DFT results

SnAg2YS4 in I-4m2 by r2SCAN => light transmittance τv of a 10 nm layer 65 %, bandwidth of hyperbolic dispersion 0.71 eV, interband ε2 averaged over 800–2500 nm 2.3
Sn3NaTe4(1 3 0) in Cmmm by r2SCAN+rVV10 => γ_surf 0.39 J m-2
Sr5As2P6 in C2/m, 300 K by r2SCAN+rVV10 => cubic anharmonicity of the forces at classical thermal amplitudes as a percentage of the harmonic term 18, percentage contribution of four-phonon processes to the scattering of heat-carrying phonons 9, 100 × κC/(κP + κC) 4
ZnSe in I4/mmm by rev-vdW-DF2 => reflectivity R(λ = 589 nm) 34.78 %, n(589 nm) 3.729, absorption index k at 589 nm 0.712, n(193 nm) 1.490, absorption index k at 193 nm 1.919 [expt.: ZnSe (phase not stated): refractive index 2.39 (single crystal, at 10600 nm, cubic)]